Computed values

According to r2SCAN+rVV10, C2H6N4NaO4P (C2/c) has a formation energy per atom of -1.0 eV/atom.

At the MACE-MPA-0 (machine-learned potential) level, Ge2 Nb1 Pd3 (P63/mmc) shows a formation energy per atom of -0.4 eV/atom.

According to DFT (r2SCAN), Ba3CaMg2 (P4/mmm) has a formation energy per atom of 0.0 eV/atom.

According to r2SCAN+SOC, Ag1 Ba4 Li3 Pd4 Zn4 (R3m) has a formation energy per atom of -0.4 eV/atom.

At the DFT (r2SCAN) level, In2 Ru1 Zr6 (P-62m) shows a formation energy per atom of -0.4 eV/atom.

According to DFT (LDA), In1 N2 Sc1 (I41/amd) (remark: doubtful: it includes the strain energy of another functional's geometry) has a formation energy per atom of -1.1 eV/atom.

According to DFT (r2SCAN), Ti2CdC (P63/mmc) has a formation energy per atom of -0.6 eV/atom.

According to DFT (r2SCAN), Al1 In1 Pd4 Y2 (P-3m1) has a formation energy per atom of -0.9 eV/atom.

At the DFT (r2SCAN) level, Bi2Ru2O7 (Fd-3m) shows a formation energy per atom of -1.2 eV/atom.

According to r2SCAN+U, Ba4 Fe1 O12 Sr1 W2 (C2/m) has a formation energy per atom of -2.8 eV/atom.

At the DFT (r2SCAN) level, Cr1 Nb6 Ru5 (Cmmm) shows a formation energy per atom of -0.2 eV/atom.

According to DFT (r2SCAN), Ba6 O17 Sc2 Ti4 (P63/mmc) has a formation energy per atom of -3.5 eV/atom.